1. tetragonal MgSiAs<sub>2</sub>(110)/tetragonal ZnSiAs<sub>2</sub>(110) stack: r2SCAN+rVV10 with HSE06 band edges (remark: this method missed its lab check) valence band lineup (MgSiAs<sub>2</sub> measured from ZnSiAs<sub>2</sub>) -0.41 eV, conduction band lineup (MgSiAs<sub>2</sub> measured from ZnSiAs<sub>2</sub>) -0.35 eV
2. TiGeO4 [Pmc21], neutral Ti vacancy, 24-atom cell: MVS computed widest DOS gap near the Fermi level E<sub>F</sub> 1.352 eV, computed occupied-unoccupied gap 0.700 eV
3. trigonal In<sub>2</sub>Al<sub>4</sub>PSb<sub>5</sub> [#156]: B1WC computed bandgap 0.4 eV
4. monoclinic C<sub>6</sub>H<sub>4</sub>Ag<sub>2</sub>N<sub>2</sub>O<sub>5</sub> [#14], S incorporated on the O sublattice (S<sub>O</sub>), defect on 4e at 0.27, 0.04, 0.38, at the chemical potentials of the phases the host would decompose to: r2SCAN+rVV10 with HSE06 band edges ΔE<sub>f</sub>(q = 0) with the Fermi energy at the VBM 0.70 eV
5. hexagonal NaMg<sub>2</sub>RuH<sub>7</sub> [#194]: DFT (r2SCAN) Ru–H nearest-neighbor distance 1.68 Å, Mg–H nearest-neighbor distance 2.04 Å, Na–H nearest-neighbor distance 2.34 Å
6. tetragonal Sr<sub>5</sub>Pt<sub>2</sub>Sn [#140]: DFT (r2SCAN) average volume of strontium atoms by Bader partitioning 23.4 Å³, average volume of platinum atoms by Bader partitioning 39.6 Å³, average volume of tin atoms by Bader partitioning 65.0 Å³
7. tetragonal Zn<sub>2</sub>SnSiN<sub>4</sub> [#82]: DFT (r2SCAN) specific heat c<sub>v</sub> at 298 K 0.415 J/(g K)
8. tetragonal NaRuO<sub>2</sub>F<sub>2</sub> [#121]: DFT (r2SCAN) density 4.34 g/cm^3, crystal binding energy relative to isolated atoms 4.33 eV atom⁻¹
9. tetragonal MgAl<sub>2</sub>Si<sub>2</sub> [#137]: DFT (r2SCAN) total magnetic moment per atom 0.0 Bohr magnetons per atom
10. orthorhombic Ca<sub>2</sub>ZnO<sub>3</sub> [#36]: DFT (r2SCAN) 3d-projected electron count per Zn site in the occupied bands 10, occupied Zn 3d band center relative to the valence band maximum -4.31 eV, 2p-projected electron count per O site in the occupied bands 5.4, occupied O 2p band center relative to the valence band maximum -1.63 eV
11. orthorhombic BaB<sub>2</sub>S<sub>3</sub>O<sub>13</sub> [#62], at T = 300 K: DFT (r2SCAN) C<sub>V</sub> 1.91 MJ/(m³ K)
12. monoclinic Zr<sub>2</sub>IrAs [#11]: DFT (r2SCAN) bare conduction-electron plasma energy E<sub>p</sub> 3.38 eV, minimum principal-axis bare plasma energy ħω_p,min 2.99 eV, position of the lowest plasmon resonance 17.39 eV, absorptance averaged over the solar spectrum in the opaque limit 50 %, daylight transmittance of a 10 nm film 25 %, energy width ΔE of the hyperbolic window 0.00 eV
13. rhombohedral La<sub>2</sub>Fe<sub>3</sub>Co [#166]: DFT (r2SCAN) interband contribution to ε<sub>2</sub> at 0.5 eV 59, interband contribution to ε<sub>2</sub> at 0.75 eV 48, interband contribution to ε<sub>2</sub> at 1 eV 45, interband contribution to ε<sub>2</sub> at 1.25 eV 39, interband contribution to ε<sub>2</sub> at 1.5 eV 31, interband contribution to ε<sub>2</sub> at 2 eV 24
14. tetragonal Ca<sub>3</sub>Li<sub>2</sub>Al [#123]: PET-MAD-S 1.6 (machine-learned potential) lowest ω<sub>opt</sub>(Γ) (< 0 if imaginary) 86.15 cm-1
15. monoclinic Sc<sub>4</sub>Rh<sub>2</sub>In<sub>5</sub> [#10]: DFT (r2SCAN) volume-normalised absorption cross-section of a small spherical particle in water over 400–700 nm 18 μm²/μm³, volume-normalised absorption cross-section of a small spherical particle in water over 700–1350 nm 4.8 μm²/μm³
16. gamma-yttrium pyrosilicate: DFT (r2SCAN) formation energy per atom -3.5 eV atom⁻¹
17. rhombohedral HgCd<sub>4</sub>SeTe<sub>4</sub> [#160], -0.75% (0001) biaxial strain: DFT (r2SCAN) lowest ω<sub>opt</sub>(Γ) (< 0 if imaginary) 17.61 cm-1
18. corundum-type Mg<sub>4</sub>Ta<sub>2</sub>O<sub>9</sub>, at T = 600 K: DFT (r2SCAN) lattice thermal conductivity κ<sub>L</sub> in the a direction 3.8 W/mK, κ<sub>ph</sub> ∥ b 3.8 W/mK, lattice thermal conductivity along [001] 4.0 W/mK
19. orthorhombic Ba<sub>2</sub>MnPuS<sub>5</sub> [#36]: r2SCAN+rVV10 conduction-band effective mass 45.00 m₀
20. rhombohedral ScAl(BO<sub>3</sub>)<sub>2</sub> [#148]: DD-r2SCANH computed bandgap 8.1 eV
21. high-temperature BaSiO<sub>3</sub>(001) with a rhombohedral Sb(0001) overlayer: r2SCAN+rVV10 smallest cross-interface atomic separation 3.09 Å, interface dipole 0.507 eV
22. Ibam Ba2ZnBi2(010) on P-1 Ca2V2O7(101): r2SCAN+rVV10 with HSE06 band edges valence band lineup (Ba<sub>2</sub>ZnBi<sub>2</sub> measured from Ca<sub>2</sub>V<sub>2</sub>O<sub>7</sub>) 4.33 eV, conduction band lineup (Ba<sub>2</sub>ZnBi<sub>2</sub> measured from Ca<sub>2</sub>V<sub>2</sub>O<sub>7</sub>) -0.143 eV
23. rhombohedral PdCoO<sub>2</sub>(01-12) with a hexagonal Dy(0001) overlayer: r2SCAN+rVV10 W<sub>sep</sub> 4.29 J m-2, smallest cross-interface atomic separation 2.07 Å, contact potential difference Φ(Dy) − Φ(PdCoO<sub>2</sub>) -1.68 eV
24. monoclinic BiSbTe<sub>2</sub>O<sub>7</sub> [#12]: DFT (PBEsol) (remark: doubtful) direction-averaged hole mass m<sub>h</sub> (harmonic mean) 1.783 m₀